Simulation summary

Al2Au5Ca (Immm)
functional: r²SCAN
mean Bader charge on calcium atoms: 1.49 e
mean Bader charge on gold atoms: -1.07 e
mean Bader charge on aluminum atoms: 1.92 e

DyKS2 (R-3m)
functional: r2SCAN+rVV10 shifted to the HSE06 gap
n(E ⊥ c) at 589 nm: 2.29
nc(589 nm): 2.16

InMnAgTe3 (Cm), at 300 K
functional: r2SCAN+rVV10
κ_lat (a axis): 1.7 W m⁻¹ K⁻¹
lattice thermal conductivity along the b axis: 2.0 W m⁻¹ K⁻¹
LTC along the c-axis: 1.6 W m⁻¹ K⁻¹

Zn3Cd2MgS6 (P3m1), P3m1 order with 7% unlike pairs
functional: GGA-PBEsol
relative energy taking the P3m1 atomic ordering with 14% unlike-species pairs as zero: -0.662 meV per atom

TaNb3AsBi3 (Pmm2), +2.4% uniaxial strain along [010]
functional: r²SCAN
unit-cell parameter a: 3.653 Å
lattice constant b: 3.813 Å
lattice parameter c: 12.49 Å
density: 11.08 g/cm3
⟨dNN⟩: 2.787 Å
d_min(Ta–first shell): 2.847 Å

AlB2-type TiB2 (P6/mmm), -2.25% uniaxial strain along [11-20]
functional: HSE
remark: without LO-TO splitting
highest-frequency Γ mode without LO–TO splitting: 987 cm^-1

InCuSe2 (I-42m), at 300 K
functional: r2SCAN+rVV10
frequency below which phonons contribute 50% of κL in 100 nm grains: 37 cm^-1
frequency below which phonons contribute 90% of κL in 100 nm grains: 65 cm^-1

ZrY4N5(31-2) (C2/m)
functional: r²SCAN
workfunction: 1.86 eV

MnZr6S2 (P31m), neutral Mn_S defect, 27-atom cell
functional: r²SCAN
density of states N(E) averaged over approximately EF ± 0.4 eV: 0.776 states/eV per atom
degree of spin polarisation around EF: -5.55 %
largest local spin magnetic moment μ_spin: 3.435 μ_B

Ga6CoBa (P4/mmm), Ru_Co defect, 1 in 4
functional: r2SCAN+rVV10
substitution energy E_sub: -0.28 eV

Ga2TiO5 (Cmcm), holes
functional: HSE06 + spin-orbit coupling
max. power factor/τ (T = 300 K): 16 ×10¹⁰ W/(m K² s)
max. power factor/τ (T = 600 K): 37 ×10¹⁰ W/(m K² s)
max. power factor/τ (T = 900 K): 51 ×10¹⁰ W/(m K² s)

famatinite-type Cu3AsSe4, Mo_As defect, 1 in 4
functional: BEEF-vdW
density of states N(E) averaged over approximately EF ± 0.4 eV: 0.446 states/eV per atom

NaGe3P3 (Pmc2_1), conduction electrons
functional: HSE06 + spin-orbit coupling
thermoelectric power at 600 K and a carrier density of 1e+18 cm⁻³: -484 uV/K
thermoelectric power at 600 K and a carrier density of 1e+19 cm⁻³: -292 uV/K
thermoelectric power at 600 K and a carrier density of 1e+20 cm⁻³: -156 uV/K
thermoelectric power at 600 K and a carrier density of 1e+21 cm⁻³: -116 uV/K

In3ScY2Se6 (C2/m)
functional: r2SCAN+rVV10 and r2SCAN
hole Fröhlich coupling constant: 1.02
E_bind of the hole polaron: 21 meV
hole-polaron mass m_pol: 0.26 mₑ
mean longitudinal optical phonon energy: 20 meV

Pd3Cr (I4/mmm), at 10 GPa
functional: r²SCAN
magnetic moment: 0.83 μB per atom

Gd2S3-type Sc2O3 (Pnma)
functional: r²SCAN
frequency ω of the strongest infrared-active mode: 347 cm^-1
IIR of the strongest band: 1844 km/mol
IR intensity summed over all modes: 5589 km/mol
highest polar LO phonon frequency: 716 cm^-1